Computed values

* intermetallic VCu2 (10-10) surface in P6/mmm, no. 191, 17.9 Å thick film: rev-vdW-DF2 work function 5.37 eV
* ZrSb2 in Pnnm, (100) surface: r2SCAN meta-GGA work function 4.25 eV
* Ta2Pt4Ni3, (001) film, about 8 Å thick (on the ordered crystal's own axes): v2-sregTM work function 4.92 eV
* perovskite-type PrRh3B (1 0 0) surface, terminated by PrRh over Rh2B: r2SCAN meta-GGA work function 3.34 eV
* intermetallic Tc3FeGa4 (1 0 4) surface in P4/mmm, no. 123: r2SCAN meta-GGA work function 4.49 eV
* half-Heusler MgNiSb in F-43m, (100) surface, ending in MgSb over Ni: r2SCAN meta-GGA work function 3.96 eV
* lanthanum chromium germanide LaCrGe3 in P6_3/mmc, no. 194, (10-11) facet, terminated by Ge over La: r2SCAN meta-GGA work function 3.45 eV
* Y4ON3 (1 0 0) surface in Pm-3m, no. 221, terminated by Y2N2 over Y2ON: r2SCAN meta-GGA work function 1.48 eV